| Crystal | Symmetry | System | Theory | Remark | Result |
|---|---|---|---|---|---|
| Sc3Ru3GeAs2 | P-62m, #189 | - | r2SCAN | - | E_hull 0.0 meV/atom; E_coh 5.56 eV per atom; Fermi-level density of states 0.27 per eV per atom; bare Sommerfeld coefficient 5.85 mJ/(mol K²); density 7.55 g cm⁻³ |
| Hf2Pd2Ag | P4/mbm | - | r2SCAN | - | E_hull 76 meV/atom; E_coh 5.25 eV per atom; Fermi-level density of states 0.69 per eV per atom; bare Sommerfeld coefficient 8.10 mJ/(mol K²); density 12.23 g cm⁻³; SOC-corrected formation energy -0.495 eV per atom |
| ScAgSn2 | P4/mmm, #123 | - | r2SCAN | - | E_hull 55 meV/atom; E_coh 3.67 eV per atom; Fermi-level density of states 0.44 per eV per atom; bare Sommerfeld coefficient 4.12 mJ/(mol K²); density 7.50 g cm⁻³; SOC-corrected formation energy -0.319 eV per atom |
| WRu2In | Fm-3m | - | PBEsol+DMFT | - | Sommerfeld constant 14.676 mJ/(mol K²) |
| ZnAl2GeN4 | I-42m | - | first-order quasi-harmonic phonons in HSE06 (with r2SCAN's k-mesh correction) | - | orientationally averaged CLTE at T = 300 K calculated with HSE06 3.5 ppm/K; HSE06 average coefficient of linear thermal expansion between 300 and 1000 K 5.1 ppm/K; thermodynamic Grüneisen parameter at 300 K calculated with the HSE06 hybrid functional 0.82; (∂P/∂T)_V at 300 K (HSE06) 2.04 MPa/K; K_R (300 K, HSE06) 195.5 GPa; C_p(300 K) from HSE06 130.4 J/(mol K) |
| Au4InPd7 | P-43m | - | PBEsol+DMFT | - | Sommerfeld constant 13.25 mJ/(mol K²) |
| MoAlO2 | R-3m, #166 | at 12 GPa | PBEsol+DMFT | - | Sommerfeld constant 2.924 mJ/(mol K²) |
| amorphous Al61Sr25Ti14 oxide | - | - | r2SCAN+rVV10 | a learned potential made the glass | lattice vibrational entropy at 300 K 2.06 k_B per atom; zero-point energy (ZPE) 79.8 meV/atom |
| Sr3Pd4Bi2 | C2/m | - | r2SCAN+rVV10 | - | E_hull 60 meV/atom; E_coh 3.90 eV per atom; Fermi-level density of states 0.20 per eV per atom; bare Sommerfeld coefficient 4.23 mJ/(mol K²); density 7.99 g cm⁻³; SOC-corrected formation energy -0.684 eV per atom |
| potassium tetrafluoroargentate(II) (K2AgF4) | P21/c, #14 | - | r2SCAN | - | vibrational entropy S_vib at T = 50 K 23.8 J/(mol K); vibrational entropy S_vib at T = 100 K 74.2 J/(mol K); vibrational entropy S_vib at T = 200 K 161.0 J/(mol K); vibrational entropy S_vib at T = 298 K 222.6 J/(mol K); vibrational entropy S_vib at T = 600 K 338.8 J/(mol K); vibrational entropy S_vib at T = 1000 K 426.3 J/(mol K) |
| Au2SbSe | R-3m, #166 | - | r2SCAN | - | E_hull 114 meV/atom; E_coh 3.00 eV per atom; Fermi-level density of states 0.38 per eV per atom; bare Sommerfeld coefficient 3.52 mJ/(mol K²); density 11.36 g cm⁻³; SOC-corrected formation energy -0.018 eV per atom |
| Ba3AuGa | C2/m, #12 | - | r2SCAN | - | E_hull 60 meV/atom; E_coh 2.95 eV per atom; Fermi-level density of states 0.87 per eV per atom; bare Sommerfeld coefficient 10.30 mJ/(mol K²); density 5.28 g cm⁻³; SOC-corrected formation energy -0.475 eV per atom |
| vanadyl arsenate (VO(AsO4)) | P21/c, #14 | - | r2SCAN+rVV10 | - | vibrational entropy S_vib at T = 50 K 7.0 J/(mol K); vibrational entropy S_vib at T = 100 K 28.7 J/(mol K); vibrational entropy S_vib at T = 200 K 77.0 J/(mol K); vibrational entropy S_vib at T = 298 K 119.7 J/(mol K); vibrational entropy S_vib at T = 600 K 217.7 J/(mol K); vibrational entropy S_vib at T = 1000 K 300.3 J/(mol K) |
| SrMg4Ge2 | P42/mnm | - | r2SCAN, harmonic, at constant volume | - | C_V(298 K) from r2SCAN harmonic phonons 164.5 J/(mol K) |
| Sr3Se2Te | P-3m1, #164 | - | PBEsol | - | C_p(300 K) 148.80 J/(mol K); entropy at 298.15 K 255.48 J/(mol K); mean long-wavelength refractive index 2.400; Δn (n_e − n_o) -0.011 |
| Sc4Sn | Imma, #74 | - | r2SCAN | - | E_hull 103 meV/atom; E_coh 4.18 eV per atom; Fermi-level density of states 0.75 per eV per atom; bare Sommerfeld coefficient 8.85 mJ/(mol K²); density 4.30 g cm⁻³; SOC-corrected formation energy -0.304 eV per atom |
| Sc5Pd4Cu | P4/mmm, #123 | - | r2SCAN | - | E_hull 0.0 meV/atom; E_coh 4.82 eV per atom; Fermi-level density of states 0.63 per eV per atom; bare Sommerfeld coefficient 14.8 mJ/(mol K²); density 6.70 g cm⁻³ |
| ZnMnHfS4 | Imma, #74 | - | r2SCAN | - | E_hull 51 meV/atom; E_coh 4.59 eV per atom; Fermi-level density of states 0.04 per eV per atom; bare Sommerfeld coefficient 0.70 mJ/(mol K²); density 5.00 g cm⁻³; SOC-corrected formation energy -1.322 eV per atom |
| ZrMn3 | P1 | - | r2SCAN | - | E_hull 47 meV/atom; E_coh 3.93 eV per atom; Fermi-level density of states 0.79 per eV per atom; bare Sommerfeld coefficient 7.48 mJ/(mol K²); density 6.63 g cm⁻³ |
| ScMoO4 | C2/m, #12 | - | r2SCAN, harmonic | - | band-edge frequency ratio f_upper/f_lower of the first phononic bandgap calculated with r2SCAN (1 if no gap exists) 1; E_ZPE (r2SCAN) 70.6 meV/atom; lattice vibrational entropy (r2SCAN, T = 298 K) 103.8 J/(mol K) |
| VCrPt2 | P4/mmm, #123 | 1/1 superlattice | PBEsol+DMFT | - | Sommerfeld constant 28.472 mJ/(mol K²) |
| Ce2PaNp3P6 | C2/m, #12 | - | r2SCAN | - | E_hull 2 meV/atom; E_coh 5.58 eV per atom; Fermi-level density of states 0.61 per eV per atom; bare Sommerfeld coefficient 17.2 mJ/(mol K²); density 8.03 g cm⁻³ |
| Y3IrGe3 | C2/m | - | r2SCAN | - | E_hull 12 meV/atom; E_coh 5.44 eV per atom; Fermi-level density of states 0.52 per eV per atom; bare Sommerfeld coefficient 8.54 mJ/(mol K²); density 7.56 g cm⁻³; SOC-corrected formation energy -0.991 eV per atom |
| Y2PdAu3Ga4 | P-4m2 | - | r2SCAN | - | E_hull 23 meV/atom; E_coh 4.11 eV per atom; Fermi-level density of states 0.46 per eV per atom; bare Sommerfeld coefficient 10.9 mJ/(mol K²); density 9.97 g cm⁻³; SOC-corrected formation energy -0.742 eV per atom |